{"formula": "InGa2P3", "sg": "Imm2, no. 44", "case": "temperature: 300", "xc": "Boltzmann equation in the hybrid HSE06", "average lattice thermal conductivity at 300 K from the Boltzmann transport equation (HSE06) [W m⁻¹ K⁻¹]": 53.53, "phonon thermal conductivity κph in the direction where it is lowest, from the Boltzmann equation with HSE06 at 300 K [W m⁻¹ K⁻¹]": 49.55, "anisotropy factor κ_lat(max)/κ_lat(min) at T = 300 K from the BTE with the HSE06 hybrid functional": 1.19, "mean relative phonon linewidth at 300 K (BTE, HSE06) [%]": 0.32, "relative weight of the Wigner coherence term in κ_lat at 300 K (BTE with the HSE06 hybrid functional) [%]": 0.13}
{"formula": "NiPtO3", "sg": "R-3, no. 148", "case": "temperature: 300", "xc": "Boltzmann equation in the hybrid HSE06", "remark": "without scattering by spins", "average lattice thermal conductivity at 300 K from the Boltzmann transport equation (HSE06) [W m⁻¹ K⁻¹]": 24.43, "phonon thermal conductivity κph in the direction where it is lowest, from the Boltzmann equation with HSE06 at 300 K [W m⁻¹ K⁻¹]": 16.29, "anisotropy factor κ_lat(max)/κ_lat(min) at T = 300 K from the BTE with the HSE06 hybrid functional": 1.75}